Computed values

| Formula | Space group | Functional | Remark | Result |
|---|---|---|---|---|
| Ba1 O6 Pb2 Sr1 | P4mm | MACE-MPA-0 (machine-learned potential) | - | unit-cell volume (10 atoms) 162.1 Å³ |
| N3 Nb1 Ru1 Zr1 | P6322 | MS-B86bl | - | unit-cell volume 131.9 Å³; number of formula units Z 2; volume per atom 11.00 Å³ |
| Cs8 Cu16 Pd1 Se32 V7 | P1 | r²SCAN+rVV10 | - | unit-cell volume (64 atoms) 1649 Å³ |
| Ag2 Sb1 | C2/c | SevenNet-l3i5 (machine-learned potential) | doubtful: it relaxed to a cell whose proportions differ from the given one's by over 8% | unit-cell volume 253.3 Å³; number of formula units Z 4 |
| Cd2 Hg1 Te4 Zn1 | C2 | PET-OMat-S (machine-learned potential) | - | unit-cell volume (16 atoms) 554.5 Å³ |
| Li2 Se3 Sn2 | C2/m | r2SCAN meta-GGA | - | unit-cell volume 346.8 Å³; number of formula units Z 2; volume per atom 24.77 Å³ |
| C4 N2 Nb3 Ti3 | P4mm | r²SCAN+SOC | - | unit-cell volume (12 atoms) 126.6 Å³ |
| Al1 Lu2 Ru2 | C2/c | BEEF-vdW | - | unit-cell volume 395.0 Å³; number of atoms in the cell 20 |
| C14 Laves phase NbFe2 | P63/mmc | B3LYP | - | unit-cell volume 174.0 Å³; number of formula units Z 4 |
| Cr1 Nb8 | I4/mmm | SevenNet-0 (machine-learned potential) | - | unit-cell volume (Z = 2) 319.5 Å³; volume per atom 17.75 Å³ |
| La2 Sn1 Te3 | P-4m2 | DFT (PBEsol) | - | unit-cell volume 182.6 Å³; number of formula units Z 1 |
| Na2HgBr4 | Cmmm | r2SCAN meta-GGA | - | unit-cell volume 414.2 Å³; number of atoms in the cell 14 |
| Cu7V6O19 | P-1 | r²SCAN+U+rVV10 | - | unit-cell volume (Z = 1) 338.6 Å³ |
| C6 Hf4 Nb1 Ta1 | C2/m | HISS | - | unit-cell volume 284.6 Å³; number of atoms in the cell 24 |
| S3 Se5 Sn4 | Pm | r²SCAN+D3(BJ) | - | unit-cell volume 303.0 Å³; number of atoms in the cell 12; volume per atom 25.25 Å³ |
| Lu2Pt2Al | C2/m | HISS | - | unit-cell volume (Z = 2) 199.0 Å³; volume per atom 19.90 Å³ |